{"compound": "BiMgFeO5", "space_group": "P21/c", "method": "r2SCAN+U", "hole mass (along b) [m_e]": 6.5, "hole mass (at 8° from c) [m_e]": 6.5, "hole mass (at 8° from the normal to the bc plane) [m_e]": 33}
{"compound": "HfZr3Fe4", "space_group": "P4/mmm", "method": "r²SCAN", "computed band gap with spin-orbit coupling [eV]": 0.00}
{"compound": "V-Bi compound VBi", "space_group": "Cmcm", "method": "r2SCAN+rVV10", "density [g/cm³]": 9.46, "cohesive energy [eV/atom]": 3.72, "states at Fermi level [per eV per atom]": 0.091}
{"compound": "HfSbAs", "space_group": "P4/nmm", "method": "r²SCAN", "mean Bader charge (Hf) [e]": 1.59, "mean Bader charge (Sb) [e]": -0.91, "mean Bader charge (As) [e]": -0.69}
{"compound": "2H-WS2", "space_group": "P63/mmc", "method": "r2SCAN and r2SCAN+rVV10", "static dielectric constant": 11}
{"compound": "C₄H₂₀B₄Cl₂N₂O₆", "space_group": "P1̄", "system": "at 1 GPa", "method": "HSE06+D3", "remark": "doubtful: a label or description may not fit the structure that was computed", "lattice constant c [Å]": 8.903}
{"compound": "CuBSeS", "space_group": "Cc, No. 9", "system": "Tb dopant on a Cu site", "method": "r2SCAN with HSE06 band edges", "remark": "further charges may be stable; 4f levels left out", "transition level above valence band (+2/+1) [eV]": 1.46, "transition level below conduction band (+2/+1) [eV]": 0.91, "transition level above valence band (+1/0) [eV]": 1.52, "transition level below conduction band (+1/0) [eV]": 0.85}
{"compound": "aluminum oxide Al₂O₃", "space_group": "Pbcn", "system": "(100) surface, top layer O, then Al, from the bulk band edges", "observed": "Al2O3 (phase not stated): surface electron affinity 1 eV", "method": "HSE06", "surface electron affinity [eV]": 0.3}
{"compound": "Ba-Pd-Zn compound BaPd₂Zn₂", "space_group": "Fddd", "method": "r²SCAN", "unscreened plasma energy of free electrons [eV]": 3.56, "least unscreened plasma energy over polarisations [eV]": 2.63, "lowest plasmon [eV]": 9.28, "plasmonic quality −ε1/ε2 at 633 nm": 0.28, "sunlight absorbed by an opaque piece [%]": 43, "daylight through a 10 nm film [%]": 36}
{"compound": "KNaSmTaO₅", "space_group": "P4/nmm", "system": "Na_K center", "method": "r2SCAN with HSE06 band edges", "zero phonon line (electron capture at charge +1) [eV]": 4.10, "relaxation energy (electron capture at charge +1) [eV]": 1.81, "mean phonon energy (electron capture at charge +1) [meV]": 48, "lower bound on the Huang Rhys factor (electron capture at charge +1)": 38.0, "classical barrier to nonradiative capture (electron capture at charge +1) [eV]": 0.73, "emission peak if radiative (electron capture at charge +1) [eV]": 2.29}
{"compound": "Cu₂Ga₂TeSe₃", "space_group": "C2", "system": "(111̄) surface, top layer CuGaTeSe, then GaSe₂, from the bulk band edges", "method": "r²SCAN", "surface ionization energy [eV]": 5.0}
{"compound": "calcite-type VBO3", "space_group": "R-3c", "method": "SCAN", "formation energy [eV per atom]": -2.7}
{"compound": "Sr7PdGa16Te16Se16", "space_group": "P2", "system": "(210) surface", "method": "r²SCAN", "surface energy [J/m²]": 0.3}
{"compound": "Ti₃NiRhIrGa₃", "space_group": "P6̄", "method": "r²SCAN", "reflectance (450 nm) [%]": 56, "reflectance (550 nm) [%]": 54, "reflectance (633 nm) [%]": 55, "reflectance (650 nm) [%]": 55}
{"compound": "C15H11FN2O3S", "space_group": "P-1", "method": "r2SCAN+rVV10 shifted to the HSE06 gap", "refractive index at long wavelengths": 1.83, "electronic permittivity": 3.35, "refractive index at 589 nm": 1.90, "birefringence at long wavelengths": 0.488, "birefringence at 589 nm": 0.584, "Abbe number": 14}
{"compound": "Ga2GeSe", "space_group": "I-42d", "system": "(101) surface, ending in half a plane of Ga over Se, from the bulk band edges", "method": "HSE06", "surface ionization energy [eV]": 5.1}
{"compound": "MgHgTeSe", "space_group": "Pm", "method": "LDA", "remark": "doubtful: it includes the strain energy of another functional's geometry", "energy of mixing from MgHgTe2 and MgHgSe2 in the Pmn21 structure [meV/atom]": 13.12}
{"compound": "sulvanite-type Cu₃TaS₄", "system": "V_S center, defect formation energy minimized over growth conditions", "method": "r2SCAN with HSE06 band edges", "remark": "further charges may be stable", "formation energy with Fermi level in mid gap [eV]": 3.17}
{"compound": "ScTiNO2", "space_group": "I212121", "method": "r²SCAN", "lowest optical phonon at the zone centre (negative if imaginary) [cm⁻¹]": -82.88, "mean electronic relative permittivity": 7.446, "long-wavelength refractive index (mean over directions)": 2.729}
{"compound": "manganese iron rhodium arsenide Mn₃Fe₂RhAs₃", "space_group": "Amm2", "method": "r²SCAN", "nearest neighbours (Fe–As) [Å]": 2.38, "nearest neighbours (Rh–As) [Å]": 2.43, "nearest neighbours (Mn–As) [Å]": 2.51}
{"compound": "Pt (100)/Ba₂MgWO₆ (100) stack", "method": "r2SCAN+rVV10", "shortest distance across [Å]": 2.13, "interface dipole [eV]": 1.41}
{"compound": "Zr₈C₄N₃", "space_group": "C2/m", "method": "r2SCAN+rVV10", "shear modulus [GPa]": 156, "Young's modulus [GPa]": 381}
{"compound": "scandium ruthenium rhodium boride ScRuRh₂B", "space_group": "P4/mmm", "method": "revTPSS", "formation energy [eV per atom]": -0.6}
{"compound": "Nb", "space_group": "Fddd", "method": "r²SCAN", "reflectance (450 nm) [%]": 57, "reflectance (550 nm) [%]": 65, "reflectance (633 nm) [%]": 62, "reflectance (650 nm) [%]": 62}